{"formula": "Ti4TaV3Mn2", "sg": "Amm2, orthorhombic", "case": "+2% uniaxial deformation along [100]", "xc": "HSE03+SOC", "theoretical electronic band gap [eV]": 0.00}
{"formula": "Y2IrSn2", "sg": "C2/m, monoclinic", "xc": "r2SCAN", "theoretical electronic band gap [eV]": 0.00}
{"formula": "Cd2TeSe", "sg": "I-42d, tetragonal", "xc": "r2SCAN+rVV10", "electron effective mass in the ab plane [m0]": 0.10, "effective electron mass in the c direction [m0]": 0.098}
{"formula": "CuGeO3", "sg": "P2_1/c, monoclinic", "xc": "r2SCAN", "magnetic transition temperature (MFA) [K]": 16, "Weiss temperature [K]": -5.9}
{"formula": "KLa2CuSe4", "sg": "Cmcm, orthorhombic", "xc": "r2SCAN+rVV10", "ΔEf [eV atom⁻¹]": -1.81}
{"formula": "KBa2SrTi2Ta2O12", "sg": "R-3m, rhombohedral", "xc": "r2SCAN", "G [GPa]": 113, "E-modulus [GPa]": 281}
{"formula": "AgMg3Fe2O4(BO3)2", "sg": "Pbam, orthorhombic", "xc": "r2SCAN+U", "volume [Å³/atom]": 9.9}
{"formula": "Zr24Au10C12AsP", "sg": "P2_1/m, monoclinic", "xc": "r2SCAN", "remark": "the magnetic order is undecided", "largest atom-resolved magnetic moment [μB]": 0.02, "saturation magnetic polarisation Js [T]": 0.01, "absolute value of the spin polarization at EF [%]": 1}